Calculated properties

At the r²SCAN level, Ca4CuPt [#15] shows an interband ε2 (0.5 eV) of 80, an interband ε2 (0.75 eV) of 55, an interband ε2 (1 eV) of 34, an interband ε2 (1.25 eV) of 21, an interband ε2 (1.5 eV) of 15 and an interband ε2 (2 eV) of 7.3.